Calculated properties

Within MACE-MPA-0 (machine-learned potential), NiPt2AgAl4 in Pmmm (remark: doubtful: it relaxed to a cell whose proportions differ from the given one's by over 8%) is found to have a unit cell volume of 114.5 Å³ and a number of atoms in the cell of 8.
Within r2SCAN+SOC, monoclinic ZrTa2W3 in P2/m, monoclinic is found to have a volume of the conventional unit cell (6 atoms) of 104.0 Å³ and a volume per atom of 17.34 Å³.
monoclinic ordered RuGe0.5Si0.5 in P2_1/m, monoclinic was studied in PET-OMat-S (machine-learned potential), where its volume of the unit cell equals 114.6 Å³ and its number of atoms in the cell equals 8.
Within PBEsol, Cs2HgSnTe4 in I-42m is found to have a cell volume V of 606.9 Å³ and a number of formula units Z of 2.
trigonal LiB3N in P-3m1, trigonal was studied in r2SCAN, where its unit-cell volume equals 78.90 Å³ and its number of atoms in the cell equals 10.
orthorhombic SnSi2Ge3 in Imm2, orthorhombic was studied in r2SCAN, where its cell volume equals 281.8 Å³ and its number of formula units Z equals 2.
Within HSEsol, tetragonal In8Ga3AlAs12 in I-4, tetragonal is found to have a conventional cell volume (Z = 2) of 1235 Å³ and a volume per atom of 25.73 Å³.
Within N12, orthorhombic NbPt2 in Immm, orthorhombic is found to have a volume of the conventional unit cell (6 atoms) of 93.81 Å³.
Within SevenNet-l3i5 (machine-learned potential), rhombohedral Sc4HfAl2 in R-3m, rhombohedral is found to have a unit-cell volume (hexagonal axes) of 445.5 Å³, a number of atoms in the cell of 21 and a volume per atom of 21.22 Å³.
AgMgGaTe3 in C2221 was studied in HSE06+D3, where its conventional cell volume (24 atoms) equals 721.7 Å³ and its volume per atom equals 30.07 Å³.
Within LDA, tetragonal NaLiPbGeS4 in I-4, tetragonal is found to have a unit-cell volume of 331.9 Å³ and a number of atoms in the cell of 16.
hexagonal W3TiC4 in P-6m2, hexagonal was studied in r2SCAN, where its unit cell volume equals 83.79 Å³, its number of formula units Z equals 1 and its volume per atom equals 10.47 Å³.
Within r2SCAN, NdTm3S6 in P21/m is found to have a conventional cell volume (Z = 2) of 457.8 Å³ and a volume per atom of 22.89 Å³.
Within rev-vdW-DF2, GaB5N4As2 in P3m1 is found to have a cell volume of 137.4 Å³ and a number of atoms in the cell of 12.
rhombohedral NaLiTaNbO6 in R3, rhombohedral was studied in PBEsol, where its conventional cell volume (hexagonal axes, 30 atoms) equals 337.5 Å³.
Within r2SCAN, Pr2ReO5 in I4/m is found to have a cell volume V of 471.7 Å³ and a number of atoms in the cell of 32.
cubic titanium(II) oxide in Fm-3m, cubic was studied in PBEsol, where its unit cell volume (Z = 4) equals 75.80 Å³ and its volume per atom equals 9.475 Å³.
Within PBEsol, orthorhombic ruthenium disulphide in Pnnm, orthorhombic is found to have a unit cell volume (6 atoms) of 89.84 Å³.
Within MACE-MPA-0 (machine-learned potential), orthorhombic Sr2HfZrO6 in Pmna, orthorhombic is found to have a cell volume of 283.6 Å³, a number of atoms in the cell of 20 and a volume per atom of 14.18 Å³.
Within r2SCAN+rVV10, tetragonal Be8P2Se5 in P4_2/nmc, tetragonal is found to have a unit cell volume of 471.9 Å³ and a number of atoms in the cell of 30.
Within PET-OMat-S (machine-learned potential), Mn2B2Si in Cmmm is found to have a unit cell volume of 87.09 Å³ and a number of atoms in the cell of 10.
TlYS2 in R-3m was studied in r2SCAN, where its unit-cell volume (hexagonal axes, 12 atoms) equals 314.5 Å³.
monoclinic Al2Ga2N2PAs in Cm, monoclinic was studied in r2SCAN, where its unit-cell volume equals 498.6 Å³ and its number of formula units Z equals 4.
CeSi2 in P6/mmm was studied in r2SCAN, where its unit cell volume equals 59.01 Å³ and its number of formula units Z equals 1.
CuBS2 in I-42d was studied in vdW-DF2, where its conventional cell volume (Z = 4) equals 245.4 Å³.
MgLaPd2 in R-3m was studied in MACE-MPA-0 (machine-learned potential), where its conventional cell volume (hexagonal axes) equals 266.5 Å³ and its number of formula units Z equals 3.
Within HSE12, trigonal TbY2AuZn2 in P-3m1, trigonal is found to have a unit-cell volume (6 atoms) of 139.6 Å³.
Within HSE06, tetragonal ScTa2Al4 in I4/mmm, tetragonal is found to have a conventional cell volume (Z = 2) of 247.1 Å³.
Within rev-vdW-DF2, TaMo2S2Se4 in P3m1 is found to have a unit cell volume (9 atoms) of 185.5 Å³ and a volume per atom of 20.61 Å³.
monoclinic Li2MnCr3O8 in C2/m, monoclinic was studied in r2SCAN+U, where its cell volume V (Z = 2) equals 275.0 Å³.
Within r2SCAN+U, rhombohedral Cs2Co2O5 in R3m, rhombohedral is found to have a unit cell volume (hexagonal axes) of 575.4 Å³ and a number of formula units Z of 3.
Within r2SCAN, tetragonal LaMg2TaN4 in I-42m, tetragonal is found to have a cell volume of 223.5 Å³ and a number of formula units Z of 2.